{"formula": "NaCl-type scandium antimonide (ScSb)", "xc": "r2SCAN+rVV10", "vibrational entropy (50 K) [J/(mol K)]": 7.4, "vibrational entropy (100 K) [J/(mol K)]": 24.4, "vibrational entropy (200 K) [J/(mol K)]": 51.8, "vibrational entropy (298 K) [J/(mol K)]": 70.2, "vibrational entropy (600 K) [J/(mol K)]": 104.2, "vibrational entropy (1000 K) [J/(mol K)]": 129.4}
{"formula": "orthorhombic Mn₂PO₄Cl", "sg": "No. 33", "xc": "r2SCAN+U", "vibrational entropy (50 K) [J/(mol K)]": 14.4, "vibrational entropy (100 K) [J/(mol K)]": 51.2, "vibrational entropy (200 K) [J/(mol K)]": 120.0, "vibrational entropy (298 K) [J/(mol K)]": 173.6, "vibrational entropy (600 K) [J/(mol K)]": 288.8, "vibrational entropy (1000 K) [J/(mol K)]": 384.0}
{"formula": "triclinic VZnO₃", "sg": "No. 2", "xc": "r2SCAN+U", "vibrational entropy (50 K) [J/(mol K)]": 5.0, "vibrational entropy (100 K) [J/(mol K)]": 21.0, "vibrational entropy (200 K) [J/(mol K)]": 58.0, "vibrational entropy (298 K) [J/(mol K)]": 91.5, "vibrational entropy (600 K) [J/(mol K)]": 165.5, "vibrational entropy (1000 K) [J/(mol K)]": 226.5}
{"formula": "Heusler Fe2TiSn", "sg": "Fm-3m", "xc": "r2SCAN", "vibrational entropy (50 K) [J/(mol K)]": 6.8, "vibrational entropy (100 K) [J/(mol K)]": 32.0, "vibrational entropy (200 K) [J/(mol K)]": 81.6, "vibrational entropy (298 K) [J/(mol K)]": 117.2, "vibrational entropy (600 K) [J/(mol K)]": 184.4, "vibrational entropy (1000 K) [J/(mol K)]": 234.4}
{"formula": "KPO2NH", "sg": "R-3", "xc": "r2SCAN", "vibrational entropy (50 K) [J/(mol K)]": 9.6, "vibrational entropy (100 K) [J/(mol K)]": 31.2, "vibrational entropy (200 K) [J/(mol K)]": 70.8, "vibrational entropy (298 K) [J/(mol K)]": 102.0, "vibrational entropy (600 K) [J/(mol K)]": 175.2, "vibrational entropy (1000 K) [J/(mol K)]": 240.0}
{"formula": "orthorhombic CaSr₂O₃", "sg": "No. 70", "xc": "r2SCAN", "vibrational entropy (50 K) [J/(mol K)]": 7.8, "vibrational entropy (100 K) [J/(mol K)]": 37.2, "vibrational entropy (200 K) [J/(mol K)]": 100.8, "vibrational entropy (298 K) [J/(mol K)]": 150.6, "vibrational entropy (600 K) [J/(mol K)]": 248.4, "vibrational entropy (1000 K) [J/(mol K)]": 322.8}
{"formula": "monoclinic NiMg₅O₆", "sg": "No. 12", "xc": "r2SCAN+U", "vibrational entropy (50 K) [J/(mol K)]": 2, "vibrational entropy (100 K) [J/(mol K)]": 19, "vibrational entropy (200 K) [J/(mol K)]": 92, "vibrational entropy (298 K) [J/(mol K)]": 170, "vibrational entropy (600 K) [J/(mol K)]": 348, "vibrational entropy (1000 K) [J/(mol K)]": 493}
{"formula": "Cu2NiSnO4", "sg": "P2/m", "xc": "r2SCAN+U", "vibrational entropy (50 K) [J/(mol K)]": 16.0, "vibrational entropy (100 K) [J/(mol K)]": 52.0, "vibrational entropy (200 K) [J/(mol K)]": 120.0, "vibrational entropy (298 K) [J/(mol K)]": 176.0, "vibrational entropy (600 K) [J/(mol K)]": 297.6, "vibrational entropy (1000 K) [J/(mol K)]": 395.2}